First-principles data

| formula | space group | case | theory | remark | result |
|---|---|---|---|---|---|
| ordered AgTe0.5Se0.5 | P1, #1 | - | r²SCAN+rVV10 | - | average Bader charge of Ag 0.26 e; average Bader charge of Te -0.05 e; average Bader charge of Se -0.47 e |
| CoSc2P | Amm2, #38 | - | r2SCAN | - | n(Sc 3d) per atom summed over filled states 1.9; centre of gravity of the occupied Sc 3d states with respect to the Fermi energy -2.13 eV; n(Co 3d) per atom summed over filled states 7.9; centre of gravity of the occupied Co 3d states with respect to the Fermi energy -2.03 eV; n(P 3p) per atom summed over filled states 4.1; centre of gravity of the occupied P 3p states with respect to the Fermi energy -3.97 eV |
| Ni2CoZr | P4/mmm, #123 | - | r²SCAN + SOC | - | magnetocrystalline anisotropy constant 0.14 MJ/m³; E_MCA 0.044 meV per magnetic atom; spin magnetisation 0.18 T |
| CaVSeO6 | P-31c | - | r2SCAN | - | largest on-site spin moment (sphere-integrated) 0.71 μ_B |
| HfFe5 | F-43m | - | PET-OMat-S (machine-learned potential) | - | E_f -0.13 eV per atom |
| Nb2B3(0 1 0) surface | Cmcm, #63 | top layer Nb, then B | r2SCAN | - | surface energy σ 3.08 J/m2 |
| TaNaK2O8 | I-42m, #121 | - | HSE06 | - | computed lowest direct band-gap energy E_dir 5.412 eV |
| BiGeTe3 | P-31m, #162 | - | r²SCAN+rVV10 | - | theoretical density 6.48 g/cm³; E_hull (compound itself excluded from the hull) -28 meV/atom; cohesion energy 3.01 eV per atom |
| ordered In0.75Al0.25As | P-43m, #215 | temperature: 300 | r²SCAN+rVV10 | - | κ_L along c at 300 K (r2SCAN-BTE) 16.81 W m⁻¹ K⁻¹ |
| CdGa4Sb4Se | R3m | - | r²SCAN+rVV10 | - | largest principal value of the r2SCAN BTE lattice thermal conductivity tensor at 300 K 12.88 W m⁻¹ K⁻¹ |
| VNaCs2H6 | P-3m1, #164 | - | r2SCAN | - | magnitude of the Na quadrupole coupling constant 5.56 MHz; max. NQR freq. (Na) 2.78 MHz; principal component of the electric field gradient at the vanadium site -8.99 ×10²¹ V/m²; asymmetry parameter η of the V EFG tensor 0.15; magnitude of the V quadrupole coupling constant 11.3 MHz; max. NQR freq. (V) 2.42 MHz |
| melt-quenched amorphous Si0.7P0.16Ge0.14O2.08 | - | - | r²SCAN+rVV10 | a learned potential made the glass | density (d) 2.493 g/cm³; elastic modulus (E) 59.556 GPa; mean cationic coordination number ⟨CN⟩ 4.036; average bond distance 1.628 angstrom; ΔE_form -2.661 eV per atom |
| Cs2GeVF6 | Fm-3m, #225 | - | r²SCAN+U | - | E_above_hull 190 meV/atom; theoretical density 4.94 g/cm³ |
| ordered Ba0.25Sr0.75O | Pm-3m, #221 | - | rigid-ion Morse (force field) | - | lowest zone-center optical phonon frequency (negative if imaginary) 78.25 cm⁻¹ |
| Pt3Rh5(1 1 0) surface | P4/mmm, #123 | 9.6 Å film | HSE06 | doubtful | near-Fermi-level density of states (DOS, window half-width ≈ 0.2 eV) 1.075 states/eV per atom |
| Rh7La4Sb6 | Im-3m, #229 | - | r2SCAN | - | orbital-resolved DOS at E_F for La 5d (eV⁻¹ per La atom) 0.47; orbital-resolved DOS at E_F for La 4f (eV⁻¹ per La atom) 0.035; orbital-resolved DOS at E_F for Rh 4d (eV⁻¹ per Rh atom) 0.77; orbital-resolved DOS at E_F for Sb 5s (eV⁻¹ per Sb atom) 0.044; orbital-resolved DOS at E_F for Sb 5p (eV⁻¹ per Sb atom) 0.32 |